Simulation summary

Task: estimate the r2SCAN+U result for CrO [P42/mmc].
Answer: volume of the conventional unit cell 47.00 Å³, number of formula units Z 2 and volume per atom 11.75 Å³

Task: estimate the r2SCAN+rVV10 result for hexagonal Sb3OS3 [P63/m, no. 176].
Answer: volume of the conventional unit cell 334.2 Å³ and number of atoms in the cell 14

Task: estimate the r2SCAN+rVV10 result for trigonal Ge2As2Te5 [P-3m1, no. 164].
Answer: volume of the conventional unit cell (Z = 1) 247.0 Å³

Q: What does r2SCAN meta-GGA give for KLiVF6 [P312]?
A: The volume of the conventional unit cell (Z = 1) is 116.6 Å³.

Task: estimate the GGA-PBEsol result for Pb2HfZrO6 [R-3].
Answer: volume of the conventional unit cell (hexagonal axes) 415.2 Å³ and number of atoms in the cell 30

Task: estimate the SG4 result for orthorhombic MoP2 [Cmc21, no. 36].
Answer: volume of the conventional unit cell (Z = 4) 170.9 Å³

Q: What does GGA-PBE give for cubic Sr2NbAgO6 [Fm-3m, no. 225]?
A: The volume of the conventional unit cell (40 atoms) is 554.0 Å³ and the volume per atom is 13.85 Å³.

Task: estimate the GGA-PBE result for rhombohedral KNi2Te3 [R-3m, no. 166].
Answer: volume of the conventional unit cell (hexagonal axes, Z = 6) 1032 Å³